Computed values

tetragonal ZrAu₂Al₂ (P4/nmm, #129)
functional: r2SCAN
average Bader charge of Zr: 1.61 e
average Bader charge of Au: -2.60 e
average Bader charge of Al: 1.79 e

tetragonal CuInSn (P4/nmm, #129)
functional: PBEsol
cell volume per atom: 21.0 Å³/atom

hexagonal SrCuSn (P6̄m2, #187)
functional: r2SCAN
CIELAB lightness: 76
a* coordinate in CIELAB color space: -4
CIELAB b*: 16
CIE 1976 a,b chroma: 16

orthorhombic Al₄NP₃ (Amm2, #38), lattice parameters set to Ga₄NP₃ values
functional: HSE12
calculated E_gap: 0.74 eV